Q: What does r²SCAN+SOC give for BaSrZrMnO6 (space group F-43m, cubic) (remark: not the ground state)?
A: The total magnetic moment per formula unit is 3.0 μB.

Q: What does r2SCAN give for AgPbF6 (space group P-1, triclinic)?
A: The total magnetic moment per formula unit is 0.00 μB.

Task: estimate the r²SCANh result for MnGa26N27 (space group Fm-3m, cubic) (remark: the magnetic order is undecided).
Answer: total magnetic moment per formula unit 4.00 μB

Q: What does PBEsol give for CeAs5 (space group P2_1/m, monoclinic)?
A: The total magnetic moment per formula unit is 0.39 μB.

Q: What does r2SCAN give for TaReO6 (space group Pc, monoclinic)?
A: The total magnetic moment per formula unit is 0.00 μB.

Task: estimate the r²SCAN+rVV10 result for Mo8C15O8N3Cl16 (space group C2, monoclinic) (remark: the magnetic order is undecided).
Answer: total magnetic moment per formula unit 2.61 μB

Task: estimate the HSE06 result for BaCr2O5 (space group Pmmn, orthorhombic).
Answer: total magnetic moment per formula unit 0.00 μB

Task: estimate the r2SCAN result for AgPdV2F11 (space group P-1, triclinic) (remark: another spin order may be lower).
Answer: total magnetic moment per formula unit 3.99 μB

Task: estimate the PBE+U result for LaGd3O6 (space group Pm) (remark: another spin order may be lower).
Answer: total magnetic moment per formula unit 21.0 μB

Q: What does r²SCANh give for CaPdH2 (space group P4/mmm, tetragonal)?
A: The total magnetic moment per formula unit is 0.00 μB.

Q: What does r2SCAN give for Ba3Zn2 (space group P4/mmm)?
A: The total magnetic moment per formula unit is 0.03 μB.

Q: What does SOGGA give for MnTa2S6 (space group C2/m, monoclinic) (remark: other calculations of this phase find no net moment)?
A: The total magnetic moment per formula unit is 1.15 μB.

Task: estimate the r2SCAN result for ZrNiAl2 (space group R-3m, rhombohedral).
Answer: total magnetic moment per formula unit 0.45 μB

Q: What does r2SCAN give for Y2Sc3Ni3 (space group Pccn, orthorhombic) (remark: the magnetic order is undecided)?
A: The total magnetic moment per formula unit is 0.50 μB.

Task: estimate the r2SCAN result for LiScCl3 (space group P-1, triclinic) (remark: the magnetic order is undecided).
Answer: total magnetic moment per formula unit 0.00 μB

Task: estimate the r2SCAN result for Sc3IrAl3Si2 (space group P-62m, hexagonal).
Answer: total magnetic moment per formula unit 0.00 μB

Task: estimate the r2SCAN result for Lu3Tl (space group P63/mmc) (remark: the magnetic order is undecided).
Answer: total magnetic moment per formula unit 1.43 μB

Q: What does r²SCAN-L give for MnSn2TaO8 (space group Immm, orthorhombic) (remark: another spin order may be lower)?
A: The total magnetic moment per formula unit is 4.00 μB.

Q: What does PBEsol give for MgNi4O8 (space group R-3m, rhombohedral) (remark: other calculations of this phase find no net moment)?
A: The total magnetic moment per formula unit is 1.95 μB.

Task: estimate the r²SCAN+rVV10 result for Ba2CdS3 (space group Pnma, orthorhombic).
Answer: total magnetic moment per formula unit 0.00 μB

Q: What does LDA give for Cr2Te2BrI (space group Pmm2, orthorhombic)?
A: The total magnetic moment per formula unit is 6.11 μB.

Task: estimate the r2SCAN result for Mg2Rh3Al2 (space group P4/mmm, tetragonal).
Answer: total magnetic moment per formula unit 0.00 μB

Task: estimate the r2SCAN result for Cs2FeF5 (space group P4/mmm).
Answer: total magnetic moment per formula unit 0.00 μB

Task: estimate the r2SCAN result for TiPd3Si3 (space group Cmcm).
Answer: total magnetic moment per formula unit 0.00 μB

Q: What does r2SCAN give for Sr2Ni3Si2 (space group Pmma, orthorhombic)?
A: The total magnetic moment per formula unit is 0.00 μB.

Task: estimate the r2SCAN result for Y2MgIr2 (space group P4/mbm, tetragonal).
Answer: total magnetic moment per formula unit 0.00 μB

Q: What does r2SCAN give for Ti33N38 (space group P4/mmm, tetragonal)?
A: The total magnetic moment per formula unit is 0.00 μB.

Q: What does r²SCANh give for Y7Al16NbN24 (space group Pm, monoclinic) (remark: the magnetic order is undecided)?
A: The total magnetic moment per formula unit is 2.00 μB.

Q: What does r2SCAN give for KBaScPoO6 (space group P4/nmm, tetragonal)?
A: The total magnetic moment per formula unit is 0.00 μB.

Task: estimate the LDA result for cobalt(III) oxyfluoride (space group P4_12_12, tetragonal) (remark: not the ground state).
Answer: total magnetic moment per formula unit 1.95 μB

Task: estimate the r²SCAN+rVV10 result for Mn2Sc2Se5 (space group P2/c, monoclinic).
Answer: total magnetic moment per formula unit 0.00 μB

Task: estimate the rev-vdW-DF2 result for La2GeI2 (space group R-3m, rhombohedral).
Answer: total magnetic moment per formula unit 0.00 μB